Calculated properties

r2SCAN+U run on Li4NiFe3O8 in No. 12 finished: D_calc = 4.43 g/cm^3, energy relative to competing phases = 32 meV/atom
r2SCAN meta-GGA run on Pt6Al2Si in No. 189 finished: D_calc = 15.60 g/cm^3, cohesive energy of the solid = 5.86 eV per atom, total DOS at the Fermi energy = 0.39 per eV per atom
GGA-PBEsol run on Fe3GaF12 in R-3c finished: D_calc = 3.77 g/cm^3
optB86b-vdW run on Sn2P2S6 in No. 148 finished: D_calc = 3.40 g/cm^3, energy relative to competing phases = 54 meV/atom [experiment: Sn2P2S6 (monoclinic, second modification): density = 3.57 g/cm³ (X-ray density)]
r2SCAN meta-GGA run on CaLu2Co2 in No. 166 finished: D_calc = 6.62 g/cm^3, cohesive energy of the solid = 4.12 eV per atom, total DOS at the Fermi energy = 0.503 per eV per atom
r2SCAN meta-GGA run on Li4CuF7 in No. 216 finished: D_calc = 2.71 g/cm^3, energy relative to competing phases = 47 meV/atom, cohesive energy of the solid = 4.01 eV per atom
r2SCAN+rVV10 run on Cs2O in Fd-3m finished: D_calc = 4.85 g/cm^3, energy relative to competing phases = -150 meV/atom, cohesive energy of the solid = 2.66 eV per atom [experiment: Cs2O (R-3m): density = 4.65 g/cm³, cohesive energy = 2.58 eV per atom (heats of formation)]
r2SCAN meta-GGA run on TiTaNi6 in P-6m2 finished: D_calc = 10.30 g/cm^3, energy relative to competing phases = 11 meV/atom, cohesive energy of the solid = 5.46 eV per atom, total DOS at the Fermi energy = 0.43 per eV per atom
r2SCAN meta-GGA run on LaNi4In in No. 216 finished: D_calc = 8.92 g/cm^3, energy relative to competing phases = 45 meV/atom, cohesive energy of the solid = 4.42 eV per atom, total DOS at the Fermi energy = 0.51 per eV per atom
r2SCAN meta-GGA run on Co7Ir in No. 225 finished: D_calc = 10.91 g/cm^3, cohesive energy of the solid = 5.01 eV per atom, total DOS at the Fermi energy = 0.68 per eV per atom
r2SCAN meta-GGA run on RbCuNi2S4 in No. 65 finished: D_calc = 3.50 g/cm^3, energy relative to competing phases = 44 meV/atom, cohesive energy of the solid = 3.83 eV per atom, total DOS at the Fermi energy = 0.13 per eV per atom
optB86b-vdW run on MgPdSi2S6 in No. 12 finished: D_calc = 2.95 g/cm^3, energy relative to competing phases = 69 meV/atom
r2SCAN+D4 run on As2TeSe2 in No. 8 finished: D_calc = 4.90 g/cm^3, energy relative to competing phases = 50 meV/atom
r2SCAN+U run on TiOF in No. 14 finished: D_calc = 4.28 g/cm^3, energy relative to competing phases = 11 meV/atom [experiment: TiOF (rutile, P42/mnm): density = 4.22 g/cm³ (X-ray density, X-ray cell)]
GGA-PBE run on Ta3W4Al in No. 44 finished: D_calc = 16.17 g/cm^3, cohesive energy of the solid = 7.72 eV per atom, total DOS at the Fermi energy = 0.51 per eV per atom
r2SCAN meta-GGA run on RbBrCl2 in No. 166 finished: D_calc = 3.19 g/cm^3, energy relative to competing phases = -48 meV/atom, cohesive energy of the solid = 2.38 eV per atom